[r²SCAN] LiMg2Ga intermetallic in #225: energy above the ground-state hull = 3 meV/atom, cohesive energy per atom = 2.16 eV/atom, density of states at the Fermi energy = 0.22 per eV per atom, Sommerfeld constant without mass enhancement = 2.08 mJ/(mol K²), density = 2.87 g cm⁻³
[r²SCAN] copper uranium sulfide (Cu2US4) in #74: energy above the ground-state hull = 107 meV/atom, cohesive energy per atom = 4.44 eV/atom, density of states at the Fermi energy = 0.45 per eV per atom, Sommerfeld constant without mass enhancement = 7.49 mJ/(mol K²), density = 5.93 g cm⁻³, ΔHf (incl. SOC) = -0.872 eV/atom